First-principles data

## Ga2SiTe (I-42d), +2% uniaxial strain along [001]
r2SCAN results
remark: doubtful
ε(0): 14.8

## YNiC (P4_2/mmc)
r2SCAN results
net magnetic moment μ: 0.00 μB per atom